DFT results

r²SCAN run on magnesium zinc oxide MgZnO2 in Pm finished: volume of the unit cell = 141.9 Å³, number of formula units Z = 3
rev-vdW-DF2 run on ordered SnS0.25Se0.25Te0.5 in Pm finished: volume of the unit cell = 234.7 Å³, number of atoms in the cell = 8
r²SCAN run on ZrMo3C2N2 in Pmmm finished: volume of the unit cell = 85.79 Å³, number of atoms in the cell = 8
GGA-PBEsol run on ordered ZnGa0.5Al1.5O4 in Cm finished: volume of the unit cell = 279.9 Å³, number of atoms in the cell = 28
r2SCAN+rVV10 run on cesium palladium chloride Cs3PdCl7 in P4/mbm finished: volume of the unit cell = 683.5 Å³, number of formula units Z = 2
r²SCAN run on NaIr2Ga2 in P4/mbm finished: volume of the unit cell = 154.5 Å³, number of formula units Z = 2
PET-OMAD-S (machine-learned potential) run on lead tin selenide Pb5SnSe6 in P-3m1 finished: volume of the unit cell (12 atoms) = 337.1 Å³
PET-OMat-S (machine-learned potential) run on YScCuAg intermetallic in F-43m finished: volume of the unit cell (16 atoms) = 332.0 Å³, volume per atom = 20.75 Å³
GGA-PBEsol run on In5GaAs3Sb3 in P3m1 finished: volume of the unit cell = 365.1 Å³, number of formula units Z = 1
r²SCAN run on Ho6Cu2Al in Immm finished: volume of the unit cell = 899.6 Å³, number of atoms in the cell = 36
r²SCAN run on Ba3Ag3Sn intermetallic in C2/m finished: volume of the unit cell (28 atoms) = 992.9 Å³
GFN1-xTB (tight binding) run on InAlPAs in R3m finished: volume of the unit cell (hexagonal axes) = 283.1 Å³, number of atoms in the cell = 12